First-principles data

PET-OMAD-S (machine-learned potential) run on AlPtSi (F4̄3m) finished: lowest optical phonon frequency at Γ (imaginary shown as negative) = 237.2 cm⁻¹
DFT-PBEsol run on Sc2PN (P4/mmm), at 4.5 GPa finished: lowest optical phonon frequency at Γ (imaginary shown as negative) = -138.3 cm⁻¹
DFT-PBEsol run on BeAg2GeTe3Se (P1), on the lattice of BeAg2SnTe3Se finished: lowest optical phonon frequency at Γ (imaginary shown as negative) = 35.63 cm⁻¹
PET-MAD-S 1.6 (machine-learned potential) run on Ag₃Zr₂ (P4/nmm), +1% equibiaxial strain in (100) finished: lowest optical phonon frequency at Γ (imaginary shown as negative) = 50.87 cm⁻¹
DFT-PBEsol run on L12 Ni₃Ge finished: lowest optical phonon frequency at Γ (imaginary shown as negative) = 171.5 cm⁻¹
HSE06+D3(BJ) run on LaBr₂ (R3m), +1.2% equibiaxial strain in (0001) finished: lowest optical phonon frequency at Γ (imaginary shown as negative) = -66.75 cm⁻¹
PET-MAD-S 1.6 (machine-learned potential) run on K2HgSnSe4 (I-42m), +1.5% biaxial strain in the (001) plane finished: lowest optical phonon frequency at Γ (imaginary shown as negative) = 33.53 cm⁻¹
DFT-PBEsol run on PtMg₂Sr (R3m) finished: lowest optical phonon frequency at Γ (imaginary shown as negative) = 75.96 cm⁻¹
PBEsol+D3 run on half-Heusler ZnLiN finished: lowest optical phonon frequency at Γ (imaginary shown as negative) = 368.7 cm⁻¹
CHGNet 0.3.0 (machine-learned potential) run on VHfSc₂O (P4/mmm) (remark: not the ground state) finished: lowest optical phonon frequency at Γ (imaginary shown as negative) = 70.30 cm⁻¹
DFT-PBEsol run on AlW₂Ta₂ (I4/mmm), in the Ta₂W₂Cu lattice finished: lowest optical phonon frequency at Γ (imaginary shown as negative) = 99.90 cm⁻¹
DFT-PBEsol run on ordered In₀.₅Al₀.₅BP₂ (Pm) finished: lowest optical phonon frequency at Γ (imaginary shown as negative) = 39.62 cm⁻¹